- zinc-blende GaAs in F-43m, S on As's site next to S on As's site: HSE06 (remark: the host may rearrange around S_As–S_As(0)) binding energy (positive if they attract) (S_As(+1) + S_As(+1) + 2 e⁻ → S_As–S_As(0)) 0.12 eV
- Mg$_{2}$AlSn in I4/mmm, no. 139: r²SCAN states at Fermi level with spin-orbit coupling 0.36 per eV per atom
- SrIr2GaSi in P4/nmm: r²SCAN computed band gap with spin-orbit coupling 0.00 eV
- Cs$_{3}$VO$_{3}$S in P2$_{1}$/m, no. 11: r²SCAN+rVV10 field gradient Vzz (V) 4.40 ×10²¹ V/m², field gradient's asymmetry (V) 0.12, quadrupole coupling size (V) 5.53 MHz, highest NQR line (V) 1.18 MHz, field gradient Vzz (S) 3.71 ×10²¹ V/m², field gradient's asymmetry (S) 0.05